Q: What does r²SCAN give for Ag2Al2Sr (space group I4/mmm)?
A: The field gradient Vzz (Sr) is 2.41 ×10²¹ V/m², the field gradient's asymmetry (Sr) is 0.00, the quadrupole coupling size (Sr) is 17.8 MHz, the highest NQR line (Sr) is 2.96 MHz, the field gradient Vzz (Al) is -0.78 ×10²¹ V/m² and the field gradient's asymmetry (Al) is 0.00.

Task: estimate the HSE06 result for NaLi4CuSb2 (space group R3m).
Answer: calculated band gap 1.1 eV

Q: What does r²SCAN give for Cu5Ni4 (space group I4/mmm)?
A: The interband ε2 (3 eV) is 11 and the interband ε2 (5 eV) is 4.7.

Task: estimate the r²SCAN result for AgSn5 (space group Cmmm).
Answer: absorption of a small sphere in water (400 to 700 nm) 5.9 μm²/μm³ and absorption of a small sphere in water (700 to 1350 nm) 1.7 μm²/μm³

Task: estimate the r²SCAN+rVV10 with HSE06 band edges result for the LaMg(110) (Pm-3m)/LaAlO3(110) (Pm-3m) interface (remark: this method failed a lab check: a barrier's change between two metals on one substrate).
Answer: electron barrier 0.49 eV and hole barrier 4.38 eV

Task: estimate the PET-OMat-S (machine-learned potential) result for AlSb (space group P42/mnm).
Answer: lowest optical phonon at the zone centre (negative if imaginary) 21.39 cm⁻¹

Q: What does PET-OMat-S (machine-learned potential) give for HfRh (space group P4/mmm)?
A: The lowest optical phonon at the zone centre (negative if imaginary) is 131.4 cm⁻¹.

Q: What does r²SCAN give for O5Pr2Ti (space group Pnma) (temp. 300 K)?
A: The median speed (heat carriers along the worst direction) is 2.6 km/s and the median lifetime (heat carriers along the worst direction) is 23 ps.

Q: What does r²SCAN give for Sc6Mg2C (space group Fm-3m)?
A: The plasma frequency is 1.53 eV, the rms Fermi velocity is 1.39 ×10⁵ m/s, the resistivity times mean free path is 33.3 ×10⁻¹⁶ Ω m² and the spin polarisation of current is -16 %.

Task: estimate the r²SCAN result for Ge3N8Si3 (space group R3) (+1.5% axial strain in the [0001] direction) (remark: doubtful).
Answer: hole mass (harmonic mean over directions) 1.332 m_e

Q: What does HSE06 give for InGaSnO5 (space group P2/m)?
A: The calculated band gap is 3.3 eV.

Task: estimate the HSE06 result for electrons in Bi2ClHoO4 (space group P4/mmm).
Answer: Seebeck coefficient at 900 K (doping 1e+18 per cm³) -480 μV/K, Seebeck coefficient at 900 K (doping 1e+19 per cm³) -285 μV/K and Seebeck coefficient at 900 K (doping 1e+20 per cm³) -116 μV/K

Q: What does r²SCAN+U give for CoO3V (space group P-1)?
A: The electron mass (at 13° from b) is 5.0 m_e, the electron mass (at 18° from [10−1]) is 12 m_e and the electron mass (at 20° from [1−11]) is 28 m_e.

Q: What does r²SCAN+rVV10 with HSE06 band edges give for the PdSe2(001) (Pbca)/BaCu2O2(001) (I41/amd) heterojunction?
A: The valence offset (film less substrate) is 0.612 eV.

Q: What does r²SCAN give for Zr2FeZn (space group P4/mmm)?
A: The unscreened plasma energy of free electrons is 3.73 eV, the least unscreened plasma energy over polarisations is 3.46 eV, the lowest plasmon is 15.31 eV, the sunlight absorbed by an opaque piece is 46 %, the daylight through a 10 nm film is 24 % and the width of hyperbolic range is 0.00 eV.

Q: What does r²SCAN give for Ti3Ni2Ga3 (space group P-62m)?
A: The shear modulus is 72.9 GPa, the Young's modulus is 187 GPa, the Poisson ratio is 0.28, the density is 6.78 g/cm³, the hydrostatic bulk modulus is 144 GPa and the universal anisotropy index is 0.44.